Simulation summary

Li8Be3Ge4O15 (Cmc21) was studied in r²SCANh, where its net moment equals 0.00 μB/formula unit.
Bi2Ge2PoTe4 (P3m1) was studied in vdW-DF-cx, where its total magnetic moment equals 0.00 μB per formula unit.
Within DFT-r2SCAN, trigonal MoYSe3 (P3m1) (remark: another spin order may be lower) is found to have a net moment of 2.08 μB/formula unit.
rhombohedral SbNi2GaO6 (R3) was studied in SCAN+rVV10, where its magnetic moment equals 0.00 μB/formula unit.
Within r²SCAN+rVV10, KTmSe2 (R-3m) (remark: 4f moments left out) is found to have a magnetic moment of 0.00 μB/formula unit.
Within mBJ, cubic TiNi4GeO8 (F-43m) (remark: not the ground state) is found to have a net magnetic moment per f.u. of 8.00 Bohr magnetons.
monoclinic PdFeSbO5 (P2/m) was studied in r²SCAN+U+rVV10, where its total magnetic moment per formula unit equals 0.00 μB.
LiFeSe2 (I-42d) was studied in DFT-r2SCAN, where its total magnetic moment equals 0.00 μB/formula unit.